First-principles data

According to DFT-HSE06, an O antisite on the Si site in Ca3SiO [Imma] (remark: further charges may be stable) has a transition level above valence band (+1/0) of 0.31 eV and a transition level below conduction band (+1/0) of 0.28 eV.

At the DFT-r2SCAN level, Sc2Ni17C3 [R-3m] shows a states at the Fermi level of 0.77 per eV per atom.